DFT results

r2SCAN predicts that triclinic Cu13Ni2 in P-1 has a Ni 3d orbital occupancy per atom of 9.0, a centre of gravity of the occupied Ni 3d states with respect to the Fermi energy of -1.46 eV, a Cu 3d orbital occupancy per atom of 9.8 and a centre of gravity of the occupied Cu 3d states with respect to the Fermi energy of -3.04 eV.

r2SCAN gives Mg2FeRuGe2 in Ibam an average QTAIM charge of Mg of 1.59 e, an average QTAIM charge of Fe of 0.03 e, an average QTAIM charge of Ru of -0.89 e and an average QTAIM charge of Ge of -1.16 e.